Within r2SCAN, monoclinic AgAu3Al (#14) is found to have a volume of the conventional unit cell of 356.2 Å³ and a number of formula units Z of 4. Within r2SCAN, HfMn (Fd-3m) is found to have a volume of the conventional unit cell of 1686 Å³ and a number of formula units Z of 48. cubic barium difluoride was studied in r²SCAN+D3(BJ), where its volume of the conventional unit cell equals 236.2 Å³, its number of atoms in the cell equals 12 and its volume per atom equals 19.68 Å³. trigonal SrAlIO6 (#163) was studied in r2SCAN, where its volume of the conventional unit cell equals 238.1 Å³ and its number of formula units Z equals 2. Within r2SCAN, tetragonal NaBaMgAg (#129) is found to have a volume of the conventional unit cell (Z = 2) of 269.8 Å³. Within PBEsol, tetragonal copper selenophosphate (#121) is found to have a volume of the conventional unit cell (Z = 2) of 322.9 Å³. Pd4Al (P213) was studied in PET-MAD-S 1.6 (machine-learned potential), where its volume of the conventional unit cell equals 295.0 Å³ and its number of atoms in the cell equals 20. Within r²SCAN+rVV10, tetragonal In2Pb4Sn (#139) is found to have a volume of the conventional unit cell of 400.3 Å³ and a number of formula units Z of 2.